La8Co2Ru [C2/m] / r²SCAN / net magnetization 0.00 μB per atom
Ir3AuSn4 [Pmn2_1] / r²SCAN / net magnetization 0.00 μB per atom
MoCrB3 [Cmcm] / r²SCAN / net magnetization 0.00 μB per atom
Os2CoGe [F-43m] / TASK / net magnetization 0.92 μB per atom
VFe [P4/mmm] / LDA / net magnetization 0.34 μB per atom; vs experimental value: VFe (CuZn type, Pm-3m): saturation moment per atom = 0.49 μB (0 K, ordered state)
UI4Br [P-1] / r²SCAN+rVV10 / net magnetization 0.00 μB per atom
In2AlP3 [I-4m2] / r²SCAN / net magnetization 0.00 μB per atom
CaAgF4 [I4/mcm] / r²SCAN / net magnetization 0.00 μB per atom
Sr3Pb2Ti6SnO18 [Amm2] / SCAN / net magnetization 0.00 μB per atom
LiGaPaCl6 [P-31c] / r²SCAN+rVV10 / net magnetization 0.11 μB per atom
MnFe6Ge6 [P6/mmm], +2% uniaxial strain along [11-20], other dimensions held / PBEsol / net magnetization 0.94 μB per atom
La4Ge2N [P2_1/m] / r²SCAN / net magnetization 0.12 μB per atom
LiEuAs [Pnma] / r²SCAN / net magnetization 2.33 μB per atom
Ba2SrZn2 [P4/mbm] / r²SCAN / net magnetization 0.00 μB per atom
Ti2MnAu [P4/mmm] / r²SCAN / net magnetization 0.00 μB per atom
Y5PtCu2 [I4/mcm] / r²SCAN / net magnetization 0.20 μB per atom